{"formula": "SnU", "sg": "P4/mmm", "xc": "PBEsol", "remark": "another spin order may be lower", "magnetic moment per formula unit [μB]": 2.20}
{"formula": "HfNi₂O₅", "sg": "P2₁/c", "xc": "r2SCAN+U", "remark": "the magnetic order is undecided", "magnetic moment per formula unit [μB]": 2.0}
{"formula": "HgBiO₂Cl", "sg": "Pnma", "xc": "r2SCAN+rVV10", "magnetic moment per formula unit [μB]": 0.00}
{"formula": "Zn₈Si₁₈O₄₇B₂", "sg": "C2", "xc": "r2SCAN", "magnetic moment per formula unit [μB]": 0.00}
{"formula": "Ta₃GaN₆", "sg": "I4₁/amd", "xc": "r2SCAN", "magnetic moment per formula unit [μB]": 0.00}
{"formula": "XeBr2", "sg": "P4/m", "xc": "r2SCAN+rVV10", "magnetic moment per formula unit [μB]": 0.00}
{"formula": "V₂ZnP₄O₁₄", "sg": "P1̄", "xc": "PBE+U", "remark": "another spin order may be lower", "magnetic moment per formula unit [μB]": 4.00}
{"formula": "Li₂NCl₂", "sg": "I4/mmm", "xc": "r2SCAN", "magnetic moment per formula unit [μB]": 0.00}
{"formula": "Sn₃CoAg₈Te₄S₈", "sg": "Fmm2", "xc": "r2SCANh", "magnetic moment per formula unit [μB]": 3.17}
{"formula": "YFe2CoC", "sg": "P4/mmm", "xc": "PBEsol", "remark": "another spin order may be lower", "magnetic moment per formula unit [μB]": 1.81}
{"formula": "TiAs₂O₅", "sg": "P2₁/c", "xc": "HSE06", "magnetic moment per formula unit [μB]": 0.00}
{"formula": "ScZrCo", "sg": "Fmmm", "xc": "r2SCAN", "magnetic moment per formula unit [μB]": 0.00}
{"formula": "NaMgH3", "sg": "Fd-3m", "xc": "r2SCAN", "magnetic moment per formula unit [μB]": 0.00}
{"formula": "FeZr₂Si", "sg": "Amm2", "xc": "r2SCAN", "magnetic moment per formula unit [μB]": 0.00}
{"formula": "PtFe₃", "sg": "R3̄m", "xc": "r2SCAN", "magnetic moment per formula unit [μB]": 9.17}
{"formula": "GdIn6GaSe20", "sg": "P21", "xc": "r2SCAN", "remark": "the magnetic order is undecided", "magnetic moment per formula unit [μB]": 7.0}